Computed values

monoclinic GaAl2B3As6 [Cm] by GGA-PBE => unit-cell volume (24 atoms) 442.3 Å³
rhombohedral CsDyS2 (cesium dysprosium sulfide) [R-3m] by GGA-PBEsol => cell volume (hexagonal axes, 12 atoms) 335.0 Å³